r2SCAN+U predicts that K4MnMo3O12 (space group P-1, #2) has a Pugh's ductility index (B/G) of 2.10, a speed of longitudinal sound waves of 3.72 km s⁻¹, a sound velocity vT (shear mode) of 2.01 km s⁻¹, a mean sound velocity vm of 2.24 km s⁻¹, a ΘD of 256 K and a κ_min of 0.63 W/mK.

r²SCAN predicts that CaY3Ru2 (space group P4/mmm, #123) has a ρλ along the worst axis of 22.8 ×10⁻¹⁶ Ω m².

r²SCAN predicts that RuIrO4 (space group Cmmm, #65) has an average volume per atom of 10.5 Å^3/atom.

r2SCAN with independent particles and HSE06's gap predicts that SnGe7B24 (space group Cm, #8) (gap: HSE06, wavelength: 589, thickness: 500) has a polarization anisotropy of the absorption onset of 0.03 eV, an α at λ = 589 nm of 0.00 per μm, a photovoltaic efficiency limit for an absorber thickness of 500 nm of 8.7 % and an ion-clamped dielectric constant within the independent-particle approximation (IPA) of 10.32.

r2SCAN, for the best-conducting or the mean polarisation predicts that K2Na6PdGa (space group P4/nmm, #129) has a first plasmon energy Ep (best-conducting or mean polarisation) of 5.57 eV.

r²SCAN gives ZnAl2SeS3 (space group P1, #1) (at 600 K) a frequency below which phonons contribute 50% of κL in 100 nm grains of 59 1/cm and a frequency below which phonons contribute 90% of κL in 100 nm grains of 110 1/cm.

r2SCAN+rVV10 predicts that NiPdS4 (space group C2/c, #15) has a reflectivity at 450 nm of 35 %, a reflectivity at 550 nm of 30 %, a reflectivity at 633 nm of 32 % and a reflectivity at 650 nm of 33 %.

r2SCAN + SOC predicts that valence-band holes in α-B has a thermopower at room temperature for a doping level of 1e+18 cm⁻³ of 386 μV/K, a thermopower at room temperature for a doping level of 1e+19 cm⁻³ of 198 μV/K and a thermopower at room temperature for a doping level of 1e+20 cm⁻³ of 64 μV/K.

r2SCAN+rVV10 predicts that CH5FO4PSc (space group P212121) has an elastic constant C44 of 43.8 GPa, an elastic constant C55 of 23.7 GPa and an elastic constant C66 of 26.6 GPa.

r²SCAN gives Ba2Zn3Ga2 (space group C2/m, #12) a plasma energy of 2.95 eV, a Fermi velocity vF (rms) of 3.70 ×10⁵ m/s, a product of electrical resistivity ρ and carrier mean free path λ of 24.2 ×10⁻¹⁶ Ω m², a smallest intraband plasma frequency of 1.51 eV, a Drude plasma energy (maximum over directions) of 4.32 eV and a ρλ along the most favorable axis of 12.7 ×10⁻¹⁶ Ω m².

r2SCAN with HSE06 band edges gives Al in an interstitial position (Al_i) in bixbyite Dy2O3 (in the growth that favours it most) (remark: further charges may be stable) an energy of defect formation with the Fermi level at the gap centre of -0.52 eV.

r2SCAN, with independent particles gives Sb2Te3 (space group R-3m, #166) (gap: HSE06, wavelength: 193, period: 100, width: 30, height: 150) a film refractive index at 193 nm of 1.58 and a film extinction coefficient at 193 nm of 1.30.